DFT results

r2SCAN+rVV10 run on C6H3Cl2OTl (space group P21/c) finished: mean Bader charge (Tl) = 0.76 e, mean Bader charge (H) = 0.07 e, mean Bader charge (C) = 0.14 e, mean Bader charge (O) = -1.25 e, mean Bader charge (Cl) = -0.29 e
DFT (r2SCAN) run on W-Mo compound WMo8 (space group I4/mmm) finished: mean Bader charge (W) = -0.14 e, mean Bader charge (Mo) = 0.02 e
DFT (r2SCAN) run on Mn-Al compound Mn3Al5 (space group I4/mmm) finished: mean Bader charge (Mn) = -0.58 e, mean Bader charge (Al) = 0.35 e
DFT (r2SCAN) run on La3TaO7 (lanthanum tantalum oxide) (space group P-1) finished: mean Bader charge (La) = 2.15 e, mean Bader charge (Ta) = 3.02 e, mean Bader charge (O) = -1.35 e
DFT (r2SCAN) run on Hf-Ni-Pt-Ga compound HfNiPtGa (space group F-43m) finished: mean Bader charge (Hf) = 1.76 e, mean Bader charge (Ni) = -0.47 e, mean Bader charge (Pt) = -1.59 e, mean Bader charge (Ga) = 0.30 e
DFT (r2SCAN) run on ScMg2Rh4In (space group P4/mmm) finished: mean Bader charge (Sc) = 1.58 e, mean Bader charge (Mg) = 1.59 e, mean Bader charge (Rh) = -1.31 e, mean Bader charge (In) = 0.48 e
DFT (r2SCAN) run on Sr4Pd4Si3 (strontium palladium silicide) (space group C2/c) finished: mean Bader charge (Sr) = 1.34 e, mean Bader charge (Pd) = -1.05 e, mean Bader charge (Si) = -0.39 e
DFT (r2SCAN) run on La-Mg-In compound La4MgIn2 (space group R-3m) finished: mean Bader charge (La) = 0.96 e, mean Bader charge (Mg) = 0.28 e, mean Bader charge (In) = -2.07 e
r2SCAN+rVV10 run on InSbTe2 (space group R3m) finished: mean Bader charge (In) = 0.50 e, mean Bader charge (Sb) = 0.60 e, mean Bader charge (Te) = -0.55 e
DFT (r2SCAN) run on GeMgO5Sn (space group C2/c) finished: mean Bader charge (Mg) = 1.79 e, mean Bader charge (Sn) = 2.62 e, mean Bader charge (Ge) = 2.46 e, mean Bader charge (O) = -1.37 e
DFT (r2SCAN) run on TiCu6Al6 (space group Immm) finished: mean Bader charge (Ti) = 1.17 e, mean Bader charge (Cu) = -1.25 e, mean Bader charge (Al) = 1.06 e
DFT (r2SCAN) run on ScNiIn (space group P-62m) finished: mean Bader charge (Sc) = 1.53 e, mean Bader charge (Ni) = -1.13 e, mean Bader charge (In) = -0.39 e
DFT (r2SCAN) run on Ca2Pt4CuSi3 (calcium platinum copper silicide) (space group P-4m2) finished: mean Bader charge (Ca) = 1.45 e, mean Bader charge (Pt) = -1.48 e, mean Bader charge (Cu) = 0.17 e, mean Bader charge (Si) = 0.95 e
r2SCAN+rVV10 run on CSe2Ta2 (space group P-3m1) finished: mean Bader charge (Ta) = 1.79 e, mean Bader charge (C) = -2.04 e, mean Bader charge (Se) = -0.77 e
DFT (r2SCAN) run on Zr2RhPt (space group Amm2) finished: mean Bader charge (Zr) = 1.69 e, mean Bader charge (Rh) = -1.54 e, mean Bader charge (Pt) = -1.84 e
r2SCAN+rVV10 run on BaSr2MgI8 (barium strontium magnesium iodide) (space group P2/m) finished: mean Bader charge (Ba) = 1.52 e, mean Bader charge (Sr) = 1.55 e, mean Bader charge (Mg) = 1.69 e, mean Bader charge (I) = -0.79 e